DFT results

Within r²SCAN+rVV10, Na₂MnGe₂Se₆ (I4/mcm, no. 140) is found to have a max. phonon frequency of 314 1/cm, a phonon band center of 145 1/cm, an equivalent Debye temperature for the first phonon frequency moment of 279 K, a maximum phonon gap width Δω_max of 15 1/cm, a ZPVE of 27.0 meV/atom and a specific heat at constant volume at 298 K of 0.362 J/(g K).

Within r²SCAN+rVV10, hexagonal cadmium selenide (101̄0) on top of cubic magnesium selenide (100) is found to have an ideal work of separation of 0.53 J m-2, a smallest cross-interface atomic separation of 2.67 Å and an interfacial dipole energy of 0.71 eV.

C₈H₇O₉Tb (P1̄, no. 2) was studied in r²SCAN+rVV10 and r²SCAN, where its wavenumber of the most intense infrared band equals 2356 1/cm, its integrated intensity of the strongest infrared absorption band equals 4318 km/mol, its summed IR intensity ΣI_IR equals 17929 km/mol and its max. polar LO freq. equals 3527 1/cm.

Sb on the Se site in InGeSe (R3̄m, no. 166) was studied in HSE06, where its charge-state transition level (-/0) referenced to the VBM equals 0.02 eV and its charge-state transition level (-/0) under the CBM equals 0.72 eV.